## B2PN (space group I-42d)
DFT-PBEsol results
unit cell volume: 136.0 Å³
number of formula units Z: 4

## Li3NdBi2 (space group P-3m1)
DFT-r2SCAN results
volume of the unit cell (Z = 1): 144.8 Å³

## MgYCu (space group P6̄2m)
DFT-PBEsol results
volume of the unit cell (Z = 3): 185.8 Å³

## SrY2ZnO5 (space group P21/m)
r2SCAN+rVV10 results
cell volume V (Z = 2): 256.0 Å³
volume per atom: 14.22 Å³

## KIF₆ (potassium hexafluoroiodate) (space group R3̄)
DFT-PBEsol results
remark: doubtful: two programs disagree under PBEsol
unit cell volume (hexagonal axes): 394.8 Å³
number of formula units Z: 3

## TaSi₂N₄ (space group R3m)
DFT-r2SCAN results
volume of the unit cell (hexagonal axes, 21 atoms): 230.2 Å³
volume per atom: 10.96 Å³

## Fe9CoPtPd (space group Pm)
PET-OMat-S (machine-learned potential) results
volume of the conventional unit cell: 150.8 Å³
number of atoms in the cell: 12

## Ta4Mn6NiAu (space group P-3m1)
DFT-r2SCAN results
unit cell volume (12 atoms): 160.1 Å³